DFT results

When Bi2Te3 (0001) (space group R-3m) is calculated with HSE06, as a correction to r²SCAN+rVV10, the surface ionisation energy (IE) of the most stable crystal face calculated with HSE06 is 4.86 eV and the E_vac − EC (HSE06) is 4.23 eV. When Bi2Te3 (R-3m) is measured, the surface ionisation energy is 5.3 eV (photoemission threshold) and the surface electron affinity is 5.2 eV.